Computed values

PBEsol run on Nb₃Pd intermetallic (Pm3̄n) finished: unit cell volume = 135.3 Å³, number of atoms in the cell = 8
MACE-MPA-0 (machine-learned potential) run on CdCuTiSe4 (I-4) (remark: doubtful: it relaxed to a cell whose proportions differ from the given one's by over 8%) finished: unit cell volume (Z = 2) = 374.4 Å³
r2SCAN+U run on double perovskite Ba₂MnWO₆ (Fm3̄m) finished: unit cell volume (40 atoms) = 556.0 Å³
HSE06 run on Al₃GaC₂O₂ (Fmm2) finished: unit cell volume = 364.2 Å³, number of formula units Z = 4, volume per atom = 11.38 Å³
r2SCAN+U run on manganese vanadium fluoride (Mn₂VF₈) (I4̄2m) finished: unit cell volume = 246.4 Å³, number of formula units Z = 2
LAK run on magnesium gallium nitride (Mg₃GaN) (Pm3̄m) finished: unit cell volume (5 atoms) = 77.43 Å³
rVV10 run on ordered Mg₀.₅Zn₀.₅Pt₃ (Fm3̄m) finished: unit cell volume (32 atoms) = 505.0 Å³, volume per atom = 15.78 Å³
r2SCAN+rVV10 run on lithium tin selenide (LiSn₄Se₅) (I4/m) finished: unit cell volume (Z = 2) = 500.4 Å³
MACE-MPA-0 (machine-learned potential) run on LaSc₃As₄Se₄ (Pm) finished: unit cell volume (12 atoms) = 259.7 Å³, volume per atom = 21.64 Å³
PBEsol run on TiPdPtIn intermetallic (F4̄3m) finished: unit cell volume = 259.3 Å³, number of formula units Z = 4
vdW-DF-cx run on palladium arsenide (PdAs₂) (I4/mmm) finished: unit cell volume = 106.3 Å³, number of formula units Z = 2
rVV10 run on barium bismuth selenide (BaBi₂Se₄) (R3̄m) finished: unit cell volume (hexagonal axes, 21 atoms) = 667.9 Å³
r2SCAN run on Ge₂Sb₂O (Cmc2₁) finished: unit cell volume (Z = 4) = 515.2 Å³
optB88-vdW run on CdGaSbTe (R3m) finished: unit cell volume (hexagonal axes, Z = 3) = 402.5 Å³
r2SCAN run on MgC₂O₄ (P2₁/c) finished: unit cell volume = 141.3 Å³, number of atoms in the cell = 14
r2SCAN run on WRuPtNi (I-4m2) finished: unit cell volume = 109.9 Å³, number of atoms in the cell = 8